Calculated properties

Ga4BAs4Sb (R3m); DFT-r2SCAN; formation energy from the elements -0.17 eV atom⁻¹
ZnSe, under uniaxial strain of +4.5% in the [110] direction, other dimensions fixed; DFT-HSE06; calculated minimum direct band gap 2.124 eV; vs measured: unstrained ZnSe (zincblende, F-43m): band gap = 2.7 eV (298 K)
Ca3Cu4 (R-3), Ag substituting for Cu (site 1 of 3), 1 in 16; DFT-r2SCAN; ΔE_sub -0.34 eV
triclinic C24H27N3O8SZn (#1); r2SCAN+rVV10; stiffness matrix element C44 19.0 GPa; stiffness matrix element C55 7.6 GPa; stiffness matrix element C66 9.0 GPa; stiffness matrix element C14 0.7 GPa; stiffness matrix element C15 0.7 GPa; stiffness matrix element C16 2.4 GPa
Ca3(BO3)P (P63/mmc); Boltzmann equation in r2SCAN; fractional contribution of intermode tunnelling to κ_ph at T = 300 K from the phonon Boltzmann equation in r2SCAN 9.91 %; highest-to-lowest directional ratio of lattice thermal conductivity κ_l at 300 K obtained by solving the BTE with r2SCAN force constants 1.15; lattice thermal conductivity along the least conductive direction at 300 K (r2SCAN) 3.18 W/m·K; mean relative spectral width of the phonon modes at 300 K from Boltzmann transport theory at the r²SCAN level 2.46 %; orientation-averaged phonon thermal conductivity at 300 K from r²SCAN Boltzmann transport calculations 3.33 W/m·K
orthorhombic Fr2(NO2)(NO3) (#46); DFT-r2SCAN; electron effective mass along c 3.1 m_e; conduction-band effective mass along a 8.0 m_e; electron effective mass along the b axis 15 m_e
MoGeAs (C2/m); DFT-HSE06; magnetic moment 0.00 Bohr magnetons per atom
monoclinic BaCoS2O8 (#12); DFT-r2SCAN; maximum atom-resolved spin moment 2.664 μB
BiSiSe3 (R-3), As on Se's site, in the growth that favours it most; r2SCAN+rVV10 with HSE06 band edges; formation energy in the +1 charge state with the Fermi level at the valence band maximum 1.55 eV; formation energy in the 0 charge state with the Fermi level at the valence band maximum 0.78 eV; formation energy in the -1 charge state with the Fermi level at the valence band maximum 0.80 eV
Ta2MoO6 (P-31m); DFT-HSE06; largest unsigned sphere-projected magnetic moment among molybdenum sites 1.82 μB; largest unsigned sphere-projected magnetic moment among tantalum sites 0.18 μB
K3PtP2 (C2/c); r2SCAN+rVV10; shortest P–P bond length 2.19 Å; closest Pt–P contact distance 2.26 Å; closest K–P contact distance 3.18 Å
monoclinic LiTa3O8 (#15), Ta_Li defect; r2SCAN with HSE06 band edges (remark: further charges may be stable); no-phonon line energy for hole trapping by the defect in charge state +3 4.10 eV; relaxation energy for hole capture in charge state +3 0.67 eV; ⟨ħω⟩ (h⁺ capture, initial q = +3) 85 meV; lower-bound Huang-Rhys factor for capture of a hole by the defect with charge +3 7.9; classical nonradiative hole-trapping barrier (defect charge +3 before capture) 4.39 eV; peak emission energy E_em for hole capture at charge +3 (if radiative) 3.43 eV
triclinic Nb10Ga3Sn3 (#1), neutral V_Ga defect (next to 2 Ga and 8 Nb), relative to the pure elements, supercell of 32 atoms; DFT-HSE06 (remark: doubtful: it includes the strain energy of another functional's geometry); energy of formation 3.53 eV
monoclinic Ba3Ti4Ta4O21 (#15); DFT-r2SCAN; closest Ti–O contact distance 1.84 Å; closest Ta–O contact distance 1.90 Å; closest Ba–O contact distance 2.75 Å
Co2SiP (P21/c); DFT-r2SCAN; formation energy from the elements -0.52 eV atom⁻¹
rhombohedral Ba2Rh3Sn (#166); DFT-r2SCAN; Ba 5d projected DOS at the Fermi level (states/eV per Ba atom) 0.20; Rh 4d projected DOS at the Fermi level (states/eV per Rh atom) 0.57; Sn 5s projected DOS at the Fermi level (states/eV per Sn atom) 0.019; Sn 5p projected DOS at the Fermi level (states/eV per Sn atom) 0.45